First-principles data

[r²SCAN+rVV10] monoclinic vanadium(V) oxide (space group C2/m), T/K = 600: median speed (heat carriers along the worst direction) = 2.0 km/s, median lifetime (heat carriers along the worst direction) = 1.1 ps
[r²SCAN+rVV10] Ga2S3 (space group Cm), at 600 K: median speed (heat carriers along the best direction) = 2.1 km/s, median lifetime (heat carriers along the best direction) = 8.3 ps
[r²SCAN+rVV10] monoclinic Sn₂MgK₂S₆ (space group C2/m), T/K = 600: median speed (heat carriers along the best direction) = 2.2 km/s, median lifetime (heat carriers along the best direction) = 3.1 ps